Computed values

DFT (r2SCAN) run on ScZrNi₄In₂ (P6̄m2) finished: absorption cross section per particle volume (C_abs/V) for a small sphere immersed in water, 400 to 700 nm = 15 μm²/μm³, absorption cross section per particle volume (C_abs/V) for a small sphere immersed in water, 700 to 1350 nm = 7.2 μm²/μm³